Calculated properties

Calculations on orthorhombic RbAgThS3 (Cmcm, No. 63) with r2SCAN+rVV10 yield a unit-cell volume (Z = 4) of 642.7 Å³.

With MACE-MPA-0 (machine-learned potential), we obtain for tetragonal Sc5In2Al (I4/mmm, No. 139) (remark: doubtful: it relaxed to a cell whose proportions differ from the given one's by over 8%) a unit-cell volume (16 atoms) of 359.3 Å³.

With r2SCAN+rVV10, we obtain for triclinic Ag2PdAuCl6 (P1, No. 1) a unit-cell volume (Z = 1) of 235.4 Å³.

With HSE06, we obtain for MgCu2I4 (I-42m) a unit-cell volume of 470.9 Å³ and a number of formula units Z of 2.